## tetragonal LaRuAuP2 in #129
r²SCAN results
unit cell volume: 188.2 Å³
number of formula units Z: 2

## orthorhombic Nb2VGe6 in #21
GGA-PBEsol results
unit cell volume (18 atoms): 276.6 Å³

## trigonal Ca2LuS3 in #164
optB88-vdW results
unit cell volume (6 atoms): 129.7 Å³

## cubic CuPd2Sn in #225
r²SCAN results
unit cell volume: 246.1 Å³
number of atoms in the cell: 16

## tetragonal Ca4Au3Sb in #139
HSE12s results
unit cell volume: 407.8 Å³
number of atoms in the cell: 16

## SrFe2Al6Si3 in P6/mmm
r²SCAN results
unit cell volume: 196.6 Å³
number of atoms in the cell: 12

## orthorhombic Ga2Al2AsN3 in #42
GGA-PBEsol results
unit cell volume (Z = 4): 424.1 Å³
volume per atom: 13.25 Å³

## cubic Cs2KAsCl6 in #225
r2SCAN+rVV10 results
unit cell volume (40 atoms): 1264 Å³
volume per atom: 31.60 Å³

## orthorhombic Ca3Cu2Ge2 in #57
r²SCAN results
unit cell volume (28 atoms): 595.3 Å³

## orthorhombic Zn3BeTe4 in #31
r2SCAN+rVV10 results
unit cell volume: 425.0 Å³
number of formula units Z: 2

## rhombohedral copper antimony ditelluride in #166
r2SCAN+rVV10 results
unit cell volume (hexagonal axes, Z = 3): 302.0 Å³

## VMn2Ir3Au2 in Pmma
r²SCAN results
unit cell volume (16 atoms): 238.4 Å³
volume per atom: 14.90 Å³

## V4NbC4 in I4/m
r²SCAN results
unit cell volume (18 atoms): 186.0 Å³

## monoclinic ordered Al0.75Ga0.25P0.5As0.5 in #6
vdW-DF results
unit cell volume: 185.5 Å³
number of atoms in the cell: 8

## orthorhombic GeSi3O8 in #71
GGA-PBE results
unit cell volume: 203.9 Å³
number of formula units Z: 2

## ScInAl2N4 in I-42m
GGA-PBEsol results
unit cell volume: 200.0 Å³
number of atoms in the cell: 16
volume per atom: 12.50 Å³